{"compound": "Cu4S3O", "space_group": "I-42m", "method": "HSE06", "volume of the conventional unit cell (Z = 2) [Å³]": 256.5}
{"compound": "AuVS2", "space_group": "P63/mmc", "method": "PBE", "unit cell volume [Å³]": 136.2, "number of atoms in the cell": 8}
{"compound": "TiVB4", "space_group": "P6/mmm", "method": "PBEsol", "unit cell volume (6 atoms) [Å³]": 48.03}
{"compound": "Au2HgSiSSe3", "space_group": "Cm", "method": "r2SCAN", "remark": "doubtful: it relaxed to a cell whose proportions differ from the given one's by over 8%", "unit cell volume (Z = 2) [Å³]": 406.1}